hybrid DFT (HSE06) gives chalcopyrite-ordered GaInAs2 a net moment of 0.00 μB/formula unit. DFT (r2SCAN) predicts that Zr2Ni7 [C2/m] has a total magnetic moment per formula unit of 0.00 μB.